{"formula": "BaCaSi₂Zn₂", "sg": "P-3m1, #164", "xc": "PET-OMAD-S (machine-learned potential)", "unit-cell volume [Å³]": 137.5, "number of formula units Z": 1}